formula, method, log10 of the solubility limit in cm⁻³
"MoSe2, doped with 10^20.52 cm⁻³ Ti, grown at 1100 °C with anion share 0.8", VASP (PBEsol with hybrid band edges), 19.26